DFT results

monoclinic C₄₄H₃₂O₂P₂ [C2]; r2SCAN+rVV10; unit cell volume: 1637 Å³; number of formula units Z: 2
Ag5ZnAl [Cmcm]; r²SCAN; cell volume V (Z = 4): 479.9 Å³
Na3PS3 [R3m]; SevenNet-l3i5 (machine-learned potential); unit cell volume (hexagonal axes): 490.8 Å³; number of atoms in the cell: 21; volume per atom: 23.37 Å³
monoclinic AgPbAsS₃ [P2₁/c]; r²SCAN; unit cell volume (24 atoms): 566.7 Å³
tetragonal ordered Mg₀.₅Hg₀.₅GeP₂ [I4̄]; r2SCAN+rVV10; unit cell volume (16 atoms): 351.4 Å³; volume per atom: 21.96 Å³
CuPS3 [C2/m]; PBEsol; conventional cell volume (20 atoms): 406.0 Å³
Hf2TaWTe2 [P4mm]; PBE; cell volume (6 atoms): 140.8 Å³; volume per atom: 23.47 Å³
LaPtP [P63/mmc]; r²SCAN; unit cell volume: 127.3 Å³; number of formula units Z: 2
tetragonal Ca₄BiTe₂Br [I4/mmm]; PET-OMat-S+D3(BJ) (machine-learned potential); unit-cell volume: 496.6 Å³; number of formula units Z: 2
rhombohedral Sc₈P₃NSe₄ [R3̄m]; r²SCAN; cell volume (hexagonal axes, Z = 3): 891.8 Å³; volume per atom: 18.58 Å³
GeSi7 [Pm]; GFN1-xTB (tight binding); unit cell volume (16 atoms): 356.0 Å³
hexagonal Ga₄SbN₃ [P6₃mc]; GFN1-xTB (tight binding); volume of the conventional unit cell (Z = 2): 257.3 Å³
rock-salt AgCl [Fm-3m]; PBEsol; cell volume V: 161.8 Å³; number of atoms in the cell: 8
orthorhombic K₂PbSb₂ [Ibam]; vdW-DF2; unit cell volume: 902.5 Å³; number of formula units Z: 4
ZnSc2GeN4 [Pm]; LDA; conventional cell volume: 99.69 Å³; number of formula units Z: 1
monoclinic Ag₂HgGeSe₃Te [Cm]; optPBE-vdW; unit-cell volume (Z = 2): 466.5 Å³